[DFT-r2SCAN] Fe2CuGe2 in Pmma: cell volume (Z = 2) = 134.9 Å³, volume per atom = 13.49 Å³
[DFT-r2SCAN] rock salt manganese mononitride: cell volume (Z = 4) = 73.44 Å³
[PET-OMat-S (machine-learned potential)] Mg3Zn3Al4N8 in C2, No. 5: cell volume = 414.3 Å³, number of formula units Z = 2
[DFT-r2SCAN] ordered Mg0.25Zn0.75Au in R-3m, No. 166: cell volume (hexagonal axes) = 384.7 Å³, number of atoms in the cell = 24
[SevenNet-l3i5 (machine-learned potential)] Co2TlSe2 in I4/mmm, No. 139: cell volume = 205.0 Å³, number of atoms in the cell = 10
[BEEF-vdW] ZnMg in R-3m, No. 166: cell volume (hexagonal axes) = 234.3 Å³, number of formula units Z = 6, volume per atom = 19.53 Å³
[r2SCAN+U+rVV10] KVCl3 in P63/mmc, No. 194: cell volume = 243.4 Å³, number of atoms in the cell = 10
[MACE-MPA-0 (machine-learned potential)] KLiMnCl6 in P312, No. 149: cell volume = 254.1 Å³, number of atoms in the cell = 9, volume per atom = 28.24 Å³
[DFT-PBE] InGaN2 in Pmc21, No. 26: cell volume = 109.8 Å³, number of formula units Z = 2
[DFT-PBEsol] Co2Ti4N3 in P4/mmm, No. 123: cell volume (Z = 1) = 91.98 Å³
[DFT-r2SCAN] NiAs-type IrSb: cell volume = 78.16 Å³, number of formula units Z = 2, volume per atom = 19.54 Å³
[DFT-r2SCAN] CuAl4 in R-3m, No. 166: cell volume (hexagonal axes) = 223.7 Å³, number of formula units Z = 3, volume per atom = 14.92 Å³
[DFT-PBE] Hf3SiO4 in Imm2: cell volume = 205.4 Å³, number of atoms in the cell = 16
[SevenNet-l3i5 (machine-learned potential)] B2 ScPd: cell volume = 36.51 Å³, number of atoms in the cell = 2, volume per atom = 18.26 Å³
[HSEsol] BiTiNbO6 in Pna21, No. 33: cell volume (36 atoms) = 430.2 Å³
[DFT-r2SCAN] NaInSe2 in R-3m, No. 166: cell volume (hexagonal axes) = 289.0 Å³, number of formula units Z = 3
[DFT-r2SCAN] Ni3PtB in Pm-3m: cell volume (Z = 1) = 55.00 Å³
[DFT-r2SCAN] Ta4Ge in Pnnm, No. 58: cell volume = 523.5 Å³, number of formula units Z = 6
[DFT-r2SCAN] Zr4Cu3Ga in Pmm2: cell volume = 143.3 Å³, number of formula units Z = 1
[DFT-r2SCAN] Ti4Mn2Al in R-3m, No. 166: cell volume (hexagonal axes, Z = 3) = 337.9 Å³
[DFT-PBEsol] Al5Ga3P2Sb6 in Pm: cell volume = 428.7 Å³, number of atoms in the cell = 16, volume per atom = 26.80 Å³
[rev-vdW-DF2] Ga3SbO6F2 in P-31c, No. 163: cell volume (Z = 2) = 320.9 Å³
[DFT-r2SCAN] LiMnP in P4/nmm: cell volume = 98.16 Å³, number of atoms in the cell = 6, volume per atom = 16.36 Å³
[PET-OMat-S (machine-learned potential)] HoRu2Ge2 in I4/mmm: cell volume (Z = 2) = 178.2 Å³